SevenNet-l3i5+D3(BJ) (machine-learned potential) run on trigonal LaHfNbO₆ (P3̄1c), (0001) in-plane biaxial strain of +1% finished: atomic volume = 14 Å³ per atom
r2SCAN+rVV10 shifted to the HSE06 gap run on tetragonal Ga₂GeTe (I4̄2d) finished: n_o(589 nm) = 4.59, index of refraction for c-polarized light (589 nm) = 4.68
r2SCAN meta-GGA run on double perovskite Sr₂ScTaO₆ (P2₁/c) finished: maximum phonon wavenumber = 832 1/cm, mean vibrational frequency = 315 1/cm, first-moment Debye temperature = 604 K, largest frequency gap in the phonon band structure = 145 1/cm, zero-point energy (ZPE) = 58.5 meV atom⁻¹, specific heat capacity at constant volume c_V (T = 298 K) = 0.404 kJ/(kg K)
r2SCAN meta-GGA run on orthorhombic IrIn₂ (Fddd) finished: plasma frequency = 4.60 eV, v_F,rms = 5.86 ×10⁵ m/s, product of electrical resistivity ρ and carrier mean free path λ = 14.4 ×10⁻¹⁶ Ω m², smallest intraband plasma frequency = 4.30 eV, largest principal plasma frequency = 5.08 eV, resistivity × MFP along the best axis = 12.3 ×10⁻¹⁶ Ω m²
r2SCAN meta-GGA run on monoclinic Y₃IrGa₃ (C2/m) finished: stiffness matrix element C11 = 145 GPa, stiffness matrix element C12 = 59.3 GPa, stiffness matrix element C13 = 48.9 GPa, stiffness matrix element C22 = 136 GPa, stiffness matrix element C23 = 71.6 GPa, stiffness matrix element C33 = 135 GPa
r2SCAN, by a search for non-collinear orders run on Hf4Mn3Co2Ga3 (C2/m) finished: total magnetization from a noncollinear calculation = 3.46 μB per formula unit
r2SCAN with hybrid band edges run on a-MgSiO₃/monolayer MoS₂ heterojunction (remark: a learned potential made the glass; this method failed its lab check) finished: CBO (MgSiO₃ − MoS₂) = 2.913 eV, VBO (MoS₂ − MgSiO₃) = 2.859 eV
r2SCAN meta-GGA run on monoclinic calcium tellurite (P2₁) finished: bulk modulus = 29 GPa
r2SCAN with spin–orbit coupling run on orthorhombic MoCr₂Si₆ (C222) (remark: The undoped crystal's own electrons and holes change the coefficient by 10 μV/K or more up to 10¹⁹ per cm³ at 600 K and up to 10²⁰ at 900 K, and the second set's often at heavier doping and lower temperature too. Those values hang on the gap, and on giving electrons and holes the same relaxation time. HSE06 gives these bands a gap of 1.10 eV) finished: ratio of c-axis electrical conductivity to relaxation time at room temperature without doping = 0.00069 ×10¹⁸ per Ω m s, ratio of c-axis electrical conductivity to relaxation time at 600 K without doping = 0.14 ×10¹⁸ per Ω m s, ratio of c-axis electrical conductivity to relaxation time at 900 K without doping = 1.2 ×10¹⁸ per Ω m s
r2SCAN meta-GGA run on orthorhombic Rh₅GeB₂ (Immm) finished: shortest Rh–B bond length = 2.14 angstrom, shortest Rh–Ge bond length = 2.73 angstrom
r2SCAN+U+rVV10 run on Cs4NaCr3Br12 (Im-3m) finished: Cr 3d projected DOS at the Fermi level (states/eV per Cr atom) = 0.32, Br 4p projected DOS at the Fermi level (states/eV per Br atom) = 0.039
r2SCAN meta-GGA run on Te₄₀Se₃₄Ge₂₆ glass (remark: a learned potential made the glass) finished: low-frequency dielectric constant = 13.876
r2SCAN meta-GGA run on cubic inverse perovskite Ca₃GeO finished: B/G ratio = 1.16, longitudinal speed of sound = 6.45 km/s, speed of sound (transverse waves) = 4.09 km/s, average acoustic velocity = 4.49 km/s, θ_D = 486 K, minimum lattice thermal conductivity = 1.1 W m⁻¹ K⁻¹
r2SCAN meta-GGA run on monoclinic SrPt₂In₂ (C2/m) finished: intensity reflection coefficient at 450 nm = 50 %, intensity reflection coefficient at 550 nm = 62 %, intensity reflection coefficient at 633 nm = 64 %, intensity reflection coefficient at 650 nm = 65 %
r2SCAN meta-GGA run on rhombohedral Sc₂H₄S (R3̄m) finished: wavelength of the dip in reflectivity = 650 nm, reflectance at the dip minimum = 27 %
r2SCAN meta-GGA run on TaRhGe (Pnma) finished: stiffness matrix element C44 = 101 GPa, stiffness matrix element C55 = 112 GPa, stiffness matrix element C66 = 137 GPa